- ordered KTa0.5Nb0.5O3 (#8): evGW0@r²SCAN calculated bandgap energy 3.78 eV [lab value: KTa0.5Nb0.5O3 (alloy): band gap 3.6 eV]
- AuInGa4Se8 (P-42m): PET-OMAD-S (machine-learned potential) incompressibility 38 GPa
- K2S3 (potassium trisulfide) (#36): r²SCAN na 2.167, refractive index for light polarized along the b axis 1.768, nc 1.942
- TiSiO4 (titanium orthosilicate) (#82), ε_biax = -1.5% in the (001) plane: WC (remark: doubtful: the result may owe much to the strain of another method's geometry) calculated bandgap energy 3.97 eV
- Rb2NaTcF6 (#139): r²SCAN energy separation to the next conduction band of the same spin 0.00 eV, hole effective mass 15 m_e, valence-band density-of-states effective mass 11 m_e, valence band effective density of states Nv at 300 K 9.2e+20 per cm³, energy separation to the next valence band of the same spin 0.81 eV
- ordered Hf0.5Zr1.5N (#164): r²SCAN magnetization 0.092 T, P(EF) -20 %
- Sr2AuGa (#11): r²SCAN real part of the dielectric function at 633 nm -4.3, imaginary relative permittivity (2nk) at 633 nm 8.5
- LaSm3N4 (#221): HSE magnetization M 1.88 Bohr magnetons per atom